NaBa3Pu2O9 in Cm by r²SCAN shifted to the HSE06 gap → calculated excess of the optical onset over the energy gap 0.08 eV, optical absorption edge at 10 μm⁻¹ (direct transitions only) 2.73 eV, linear absorption coefficient (direct transitions, 589 nm) 0.00 per μm, photovoltaic efficiency limit of a 0.5 μm film from direct optical transitions 9.1 %
Ti3Ni3Rh in P63/m by r²SCAN → ΔH_f -0.46 eV per atom